First-principles data

At the TM level, tetragonal YVSe4 (I4_1/a) shows a unit cell volume of 593.2 Å³, a number of atoms in the cell of 24 and a volume per atom of 24.72 Å³. According to MS2, rhombohedral Sc2BiAlO6 (R3) has a unit cell volume (hexagonal axes, Z = 3) of 347.2 Å³ and a volume per atom of 11.57 Å³. At the r2SCAN meta-GGA level, Pd3Se (I-4) shows a unit cell volume (Z = 8) of 510.0 Å³. At the r2SCAN+rVV10 level, Sr2Zn2In2GaPb3 (C2) shows a unit cell volume of 538.1 Å³ and a number of atoms in the cell of 20. At the r2SCAN meta-GGA level, Mo6AgC (I4mm) shows a unit cell volume (16 atoms) of 238.1 Å³. At the HSE06 hybrid DFT level, monoclinic CuAgGa2Br8 (C2) shows a unit cell volume of 832.9 Å³ and a number of formula units Z of 2. According to r2SCAN+rVV10, Rb2Se3 (Cmc21) has a unit cell volume of 660.8 Å³ and a number of formula units Z of 4. According to LAK, hexagonal Ta4GeC2P (P-6m2) has a unit cell volume of 113.1 Å³ and a number of atoms in the cell of 8. According to SevenNet-0 (machine-learned potential), LaYNb2O8 (C2) has a unit cell volume (Z = 2) of 325.7 Å³. At the r2SCAN meta-GGA level, monoclinic Zr6Nb2O17 (C2) shows a unit cell volume of 1080 Å³ and a number of formula units Z of 4. At the MACE-MPA-0+D3(BJ) (machine-learned potential) level, monoclinic bismuth telluride (C2/m) shows a unit cell volume of 345.1 Å³, a number of formula units Z of 2 and a volume per atom of 34.51 Å³. At the r2SCAN+rVV10 level, rhombohedral H4MnAs3NS6 (R3) shows a unit cell volume (hexagonal axes) of 793.0 Å³ and a number of atoms in the cell of 45. According to MACE-MPA-0+D3(BJ) (machine-learned potential), trigonal ordered Ga0.5Al0.5Se0.5S0.5 (P3m1) has a unit cell volume (8 atoms) of 186.5 Å³. At the MACE-MPA-0+D3(BJ) (machine-learned potential) level, monoclinic HfSeS (Cm) shows a unit cell volume of 407.9 Å³ and a number of formula units Z of 6. At the DFT-LDA level, CaYSeS (R3m) shows a unit cell volume (hexagonal axes) of 261.8 Å³ and a number of formula units Z of 3. At the r2SCAN-L level, L10 ZnPt shows a unit cell volume (Z = 1) of 29.02 Å³. At the HSE06 hybrid DFT level, Pt5Zn3 (Pbam) shows a unit cell volume of 233.0 Å³, a number of atoms in the cell of 16 and a volume per atom of 14.56 Å³. According to r2SCAN+rVV10, hexagonal Tc2N (P6_3/mmc) has a unit cell volume (Z = 2) of 66.36 Å³ and a volume per atom of 11.06 Å³. According to r2SCAN+rVV10, monoclinic In(OH)2F (Cc) has a unit cell volume of 235.7 Å³, a number of atoms in the cell of 24 and a volume per atom of 9.820 Å³. At the r2SCAN meta-GGA level, rhombohedral Ca2Pd3Ga (R-3m) shows a unit cell volume (hexagonal axes) of 337.3 Å³ and a number of atoms in the cell of 18. According to HSE06 hybrid DFT, orthorhombic Fe2Pd3Pt3 (Fmmm) has a unit cell volume of 465.8 Å³, a number of formula units Z of 4 and a volume per atom of 14.56 Å³. According to r2SCAN+rVV10, TaW2ReS8 (Pmmn) has a unit cell volume of 438.5 Å³ and a number of atoms in the cell of 24. At the r2SCAN meta-GGA level, Zn2Mo3O8 (P3m1) shows a unit cell volume of 144.4 Å³ and a number of atoms in the cell of 13. According to DFT (PBEsol), trigonal SnZnS2 (P3m1) has a unit cell volume of 89.29 Å³, a number of formula units Z of 1 and a volume per atom of 22.32 Å³.